Task: estimate the r²SCAN+rVV10 result for cubic cesium chromium chloride Cs2CrCl6 (space group Fm-3m).
Answer: mean atomic volume 28.5 Å³/atom